Calculated properties

According to r2SCAN, tetragonal Er2Ba3O5Cl2 (space group I4/mmm) has a m_e* of 0.60 m_e.